Calculated properties

formula	functional	remark	result
I4/mcm Nb5Ge3(101) on R-3m LiCoO2(0001)	r2SCAN+rVV10	this method failed a lab check: work of separation	separation work 1.68 J/m^2
cubic SnTe(110) on a cubic GaSb(110) substrate	r2SCAN+rVV10	-	separation work 0.81 J/m^2; minimum atom–atom distance between film and substrate 2.74 angstrom; interface dipole potential step ΔV -0.08 eV
Im-3m Cs(110) on P-3m1 La2O2S(01-11)	r2SCAN+rVV10	this method failed a lab check: work of separation	separation work 0.220 J/m^2
SiC(110) (F-43m) on an orthorhombic MgTe2O5(001) substrate	r2SCAN+rVV10	-	separation work 1.30 J/m^2; minimum atom–atom distance between film and substrate 1.62 angstrom; interface dipole potential step ΔV 0.854 eV
bcc Ta(110) on a hexagonal LaGa2(0001) substrate	r2SCAN+rVV10	-	separation work 3.53 J/m^2; minimum atom–atom distance between film and substrate 2.66 angstrom; ΔΦ (Ta relative to LaGa2) 0.58 eV
orthorhombic ScAlN2(100) [wurtzite (11-20)] on an orthorhombic OsP2(001) substrate	r2SCAN+rVV10	-	separation work 2.42 J/m^2; minimum atom–atom distance between film and substrate 1.73 angstrom; interface dipole potential step ΔV -3.41 eV
P-4m2 Si3Ge(112) [diamond structure (110)] on I-42d CuAlS2(110)	r2SCAN+rVV10	-	separation work 1.89 J/m^2; d_min across the interface 2.24 angstrom
Pb(001)/CoSi(110) (FeSi type) interface	r2SCAN+rVV10	-	ideal work of separation (W_sep) 1.23 J/m^2; work of adhesion (limited to the metal's work of cohesion) 0.93 J/m^2; equilibrium contact angle 0 deg; film–substrate separation 1.91 angstrom